r2SCAN run on RhPdAl4 in C2/m, no. 12 finished: average net Bader charge per Rh atom = -3.05 e, average net Bader charge per Pd atom = -2.35 e, average net Bader charge per Al atom = 1.35 e